{"formula": "orthorhombic silver magnesium chromium oxide (Ag₂MgCr₂O₈)", "sg": "Amm2", "xc": "r2SCAN meta-GGA", "mean on site force constant (Ag) [N/m]": 66, "mean on site force constant (Mg) [N/m]": 162, "mean on site force constant (Cr) [N/m]": 931, "mean on site force constant (O) [N/m]": 247}